Crystal & Symmetry & Method & Result \\
\hline
Mg$_{5}$Rh$_{2}$AgBi$_{2}$ & P4/mbm & DFT-r2SCAN & interband ε2 (3 eV) 11; interband ε2 (5 eV) 4.4 \\
WPdAu & P4/nmm & DFT-r2SCAN & interband ε2 (3 eV) 17; interband ε2 (5 eV) 8.9 \\
Y$_{2}$Pt$_{4}$P$_{3}$ & I-4m2 & DFT-r2SCAN & interband ε2 (0.5 eV) 17; interband ε2 (0.75 eV) 15; interband ε2 (1 eV) 30; interband ε2 (1.25 eV) 27; interband ε2 (1.5 eV) 18; interband ε2 (2 eV) 14 \\
MgAu$_{2}$ & Cmcm & DFT-r2SCAN & interband ε2 (0.5 eV) 63; interband ε2 (0.75 eV) 26; interband ε2 (1 eV) 18; interband ε2 (1.25 eV) 16; interband ε2 (1.5 eV) 24; interband ε2 (2 eV) 6.5 \\
B2 YAg & - & DFT-r2SCAN & interband ε2 (0.5 eV) 55; interband ε2 (0.75 eV) 53; interband ε2 (1 eV) 22; interband ε2 (1.25 eV) 9.1; interband ε2 (1.5 eV) 6.2; interband ε2 (2 eV) 5.9 \\
GdMn2Ge2 & I4/mmm & DFT-r2SCAN & interband ε2 (0.5 eV) 28; interband ε2 (0.75 eV) 24; interband ε2 (1 eV) 19; interband ε2 (1.25 eV) 17; interband ε2 (1.5 eV) 16; interband ε2 (2 eV) 16 \\
V$_{2}$MnRu & Fm-3m & DFT-r2SCAN & interband ε2 (0.5 eV) 90; interband ε2 (0.75 eV) 92; interband ε2 (1 eV) 37; interband ε2 (1.25 eV) 29; interband ε2 (1.5 eV) 32; interband ε2 (2 eV) 28 \\
LuAl & Pbcm & DFT-r2SCAN & interband ε2 (3 eV) 12; interband ε2 (5 eV) 7.7 \\
MoIr3 & P63/mmc & DFT-r2SCAN & interband ε2 (0.5 eV) 60; interband ε2 (0.75 eV) 60; interband ε2 (1 eV) 49; interband ε2 (1.25 eV) 41; interband ε2 (1.5 eV) 36; interband ε2 (2 eV) 39 \\
Nb$_{14}$RhPt & Cmmm & DFT-r2SCAN & interband ε2 (3 eV) 18; interband ε2 (5 eV) 16 \\
YScPd$_{14}$ & P4/mmm & DFT-r2SCAN & interband ε2 (3 eV) 13; interband ε2 (5 eV) 6.6 \\
MgPd3 & P63/mmc & DFT-r2SCAN & interband ε2 (3 eV) 10; interband ε2 (5 eV) 5.0 \\
tetrataenite (FeNi) & - & DFT-r2SCAN & interband ε2 (0.5 eV) 3.1; interband ε2 (0.75 eV) 2.2; interband ε2 (1 eV) 6.5; interband ε2 (1.25 eV) 16; interband ε2 (1.5 eV) 25; interband ε2 (2 eV) 30 \\
SmGa & Cmcm & DFT-r2SCAN & interband ε2 (3 eV) 11; interband ε2 (5 eV) 12 \\
Ca$_{8}$Cu$_{2}$Al & C2/m & DFT-r2SCAN & interband ε2 (0.5 eV) 87; interband ε2 (0.75 eV) 57; interband ε2 (1 eV) 35; interband ε2 (1.25 eV) 23; interband ε2 (1.5 eV) 16; interband ε2 (2 eV) 9.2 \\
HfTi$_{2}$Rh & P4/mmm & DFT-r2SCAN & interband ε2 (0.5 eV) 79; interband ε2 (0.75 eV) 58; interband ε2 (1 eV) 39; interband ε2 (1.25 eV) 36; interband ε2 (1.5 eV) 32; interband ε2 (2 eV) 22 \\
Zr & Fm-3m & DFT-r2SCAN & interband ε2 (3 eV) 16; interband ε2 (5 eV) 6.6 \\
BaSr$_{2}$Ag$_{2}$Sn$_{2}$ & R-3m & DFT-r2SCAN & interband ε2 (3 eV) 10; interband ε2 (5 eV) 5.2 \\
NH$_{4}$InI$_{3}$ & Pmm2 & r²SCAN+rVV10 & interband ε2 (0.5 eV) 0.00; interband ε2 (0.75 eV) 0.00; interband ε2 (1 eV) 0.00; interband ε2 (1.25 eV) 0.00; interband ε2 (1.5 eV) 0.00; interband ε2 (2 eV) 0.43 \\
ZrCuP & P-6m2 & DFT-r2SCAN & interband ε2 (3 eV) 12; interband ε2 (5 eV) 9.6 \\
La$_{2}$GaAs & Cmcm & r²SCAN+rVV10 & interband ε2 (3 eV) 10; interband ε2 (5 eV) 8.3 \\
SrMgPd$_{4}$Sb$_{2}$ & R-3m & DFT-r2SCAN & interband ε2 (3 eV) 6.3; interband ε2 (5 eV) 5.6 \\
Cu$_{3}$Al & P4/mmm & DFT-r2SCAN & interband ε2 (0.5 eV) 19; interband ε2 (0.75 eV) 3.7; interband ε2 (1 eV) 1.6; interband ε2 (1.25 eV) 1.0; interband ε2 (1.5 eV) 0.78; interband ε2 (2 eV) 0.84 \\
ordered MgHf$_{0.5}$Zr$_{4.5}$ & P4/mmm & DFT-r2SCAN & interband ε2 (3 eV) 15; interband ε2 (5 eV) 6.1 \\